First-principles data

Crystal; Space group; Method; Remark; Result
CoPdAs; Pnma; PET-OMat-S (machine-learned potential); -; "conventional cell volume 165.4 Å³; number of formula units Z 4; volume per atom 13.78 Å³"
BaSr3Au6; Amm2; PET-OMAD-S (machine-learned potential); -; "cell volume V 543.9 Å³; number of formula units Z 2"
ordered Ba₀.₅Ca₀.₅MgBi₂; Imma; GGA-PBEsol; -; "volume of the unit cell 1002 Å³; number of atoms in the cell 32; volume per atom 31.30 Å³"
NbRu₂Mg; Fm3̄m; r²SCAN; -; "conventional cell volume 242.2 Å³; number of formula units Z 4"
Mg₂Cu₂BiSb; P4̄m2; SevenNet-0 (machine-learned potential); -; unit cell volume (12 atoms) 255.2 Å³
Ni₃BeSi₂; P3̄m1; GGA-PBEsol; -; "cell volume V 61.02 Å³; number of atoms in the cell 6"
niobium pentoxide; Pbam; PET-MAD-S 1.6 (machine-learned potential); -; conventional cell volume (14 atoms) 251.2 Å³
In4Sn3Pb; C222; GGA-PBEsol; -; "volume of the conventional unit cell 425.8 Å³; number of formula units Z 2"
WTiN; P2/m; PET-OMAD-S (machine-learned potential); -; "volume of the conventional unit cell 71.28 Å³; number of formula units Z 2; volume per atom 11.88 Å³"
ordered Cs₁.₅Rb₀.₅Te; Pmc2₁; r²SCAN; -; "cell volume 617.5 Å³; number of atoms in the cell 12"
CaBi₄O₉; P2/c; r²SCAN; -; "cell volume V (Z = 2) 411.9 Å³; volume per atom 14.71 Å³"
IrNi₃Ge₂Si₂; Amm2; SevenNet-0 (machine-learned potential); doubtful: it relaxed to a cell whose proportions differ from the given one's by over 8%; unit cell volume (Z = 2) 209.5 Å³
Sc2Re3Al; P63/mmc; r²SCAN; -; unit-cell volume (12 atoms) 204.5 Å³
MnFe; P4/mmm; LDA; doubtful; unit cell volume (2 atoms) 19.71 Å³
CdZn₅Te₆; P3m1; r²SCAN; -; "volume of the conventional unit cell 355.7 Å³; number of atoms in the cell 12"
CaTi₂Ga₄; I4/mmm; GGA-PBEsol; -; volume of the conventional unit cell (Z = 2) 241.9 Å³
In₃GaP₄; Amm2; GGA-PBE; -; "unit-cell volume 407.2 Å³; number of formula units Z 2; volume per atom 25.45 Å³"
nickel; I4/mmm; EAM (force field); -; "unit cell volume (2 atoms) 21.85 Å³; volume per atom 10.92 Å³"
La₃MgN; Pm3̄m; r2SCAN+rVV10; -; unit cell volume (5 atoms) 137.6 Å³
SrSn₂Se₅; C2/c; r²SCAN; -; unit cell volume (32 atoms) 926.4 Å³
Au2SnSb; R-3m; GGA-PBEsol; -; "volume of the conventional unit cell (hexagonal axes, Z = 3) 270.4 Å³; volume per atom 22.54 Å³"
lithium disulfide; P6₃/mmc; GGA-PBE; -; "unit-cell volume (8 atoms) 132.0 Å³; volume per atom 16.50 Å³"
Mg₃SiPN₅; P2₁; r2SCAN+rVV10; -; "unit cell volume 214.2 Å³; number of formula units Z 2; volume per atom 10.71 Å³"
Pt₅Mg; P4/mmm; r²SCAN; -; "volume of the unit cell 91.90 Å³; number of atoms in the cell 6"